Q: What does r2SCAN meta-GGA give for ordered W₀.₈₇₅Mo₀.₁₂₅ (space group Im3̄m, #229)?
A: The bulk modulus is 314 GPa.

Q: What does r2SCAN meta-GGA give for ReCoBe (space group Imma, #74)?
A: The bulk modulus is 273 GPa.

Q: What does r2SCAN meta-GGA give for Mn₃Rh (space group I4/mmm, #139)?
A: The bulk modulus is 121 GPa.

Q: What does r2SCAN+rVV10 give for ordered In₀.₅Ga₀.₅Sb (space group I4̄2d, #122)?
A: The bulk modulus is 51 GPa.

Q: What does rVV10 give for ordered GaTe₀.₇₅Se₀.₂₅ (space group Pm, #6)?
A: The bulk modulus is 27 GPa.

Q: What does r2SCAN meta-GGA give for YTiPt₆ (space group P4/mmm, #123)?
A: The bulk modulus is 216 GPa.

Task: estimate the r2SCAN meta-GGA result for Ca₂Ir₃PtGa₄ (space group P4̄m2, #115).
Answer: bulk modulus 131 GPa

Task: estimate the r2SCAN meta-GGA result for Fe₅Ta₃O₁₅ (space group C2/c, #15).
Answer: bulk modulus 144 GPa

Q: What does GGA-PBEsol give for CsYIn₂Br₆ (space group R3, #146)?
A: The bulk modulus is 13 GPa.

Q: What does HSE06 hybrid DFT give for Ca₈CoPt (space group Fm3̄m, #225)?
A: The bulk modulus is 28 GPa.

Task: estimate the r2SCAN meta-GGA result for Fe₂Al₁₃ (space group P1̄, #2).
Answer: bulk modulus 100 GPa

Q: What does r2SCAN+rVV10 give for perovskite barium zirconium trisulfide (space group Pnma, #62)?
A: The bulk modulus is 79 GPa.